Calculated properties

B2 CsI by MACE-MPA-0 (machine-learned potential) => conventional cell volume 102.3 Å³, number of formula units Z 1
L12 AuCu3 (Pm-3m) by DFT-PBEsol => cell volume (4 atoms) 51.21 Å³
TiCl4 (P2/c) by DFT (LDA) => unit cell volume 223.1 Å³, number of atoms in the cell 10, volume per atom 22.31 Å³
In3Ce (Pm-3m) by MACE-MPA-0 (a learned potential that was trained on PBE), at its own relaxed structure and not DFT's => volume of the unit cell 104.5 Å³, number of formula units Z 1